{"formula": "LaNiF5", "sg": "C2/c, monoclinic", "xc": "r2SCAN+U", "elastic stiffness C46 [GPa]": -11.4}
{"formula": "MgCuSn", "sg": "P-62m, hexagonal", "xc": "r2SCAN", "nearest-neighbour Cu–Sn distance [angstrom]": 2.65, "nearest-neighbour Mg–Cu distance [angstrom]": 2.81}